{"formula": "Na₂Zn₃(SeO₃)₄", "sg": "C2/c", "xc": "revPBE+D3", "volume of the unit cell (84 atoms) [Å³]": 1197}